Simulation summary

| Compound | Symmetry | System | Theory | Remark | Maximum PM-phase persistent d-shell moment [μ_B] | Maximum short-time (τ = 0) d-shell moment [μ_B] |
|---|---|---|---|---|---|---|
| MnAl2TiO6 | R3 | +0.5% biaxial strain in the (0001) plane | PBEsol+DMFT | not the ground state | 4.824 | 4.841 |
| Co$_{3}$Ti$_{4}$ | R-3, No. 148 | neutral vacancy on the titanium sublattice (V$_{Ti}$) (next to 7 Co and 7 Ti), 28 atoms per supercell | PBEsol+DMFT | - | 0.523 | 1.739 |